Task: estimate the optPBE-vdW result for Mn2Fe2PdNi (P2/m) (remark: another spin order may be lower).
Answer: total magnetic moment per formula unit 13.21 μB

Q: What does HSEsol give for AgCo2NiF8 (Cmmm, no. 65) (remark: not the ground state)?
A: The total magnetic moment is 9.0 μB per formula unit.

Q: What does r²SCAN give for MnCo2B4 (Immm, no. 71)?
A: The total spin moment per formula unit is 0.00 μB.

Task: estimate the r²SCAN result for TcPd9As (Pmmm, no. 47).
Answer: net magnetic moment 0.00 μB/formula unit

Q: What does r²SCAN give for VTeS (P21/m) (remark: the magnetic order is undecided)?
A: The net magnetic moment is 0.00 μB per formula unit.

Q: What does PBEsol give for NiFe (Pm-3m, no. 221)?
A: The magnetic moment per formula unit is 3.37 μB.

Q: What does r²SCAN give for Rb8IrSi45 (P-4m2, no. 115)?
A: The magnetic moment per formula unit is 0.00 μB.

Task: estimate the r²SCAN result for Ca2NbO4 (Pbam, no. 55).
Answer: total magnetic moment 0.00 μB per formula unit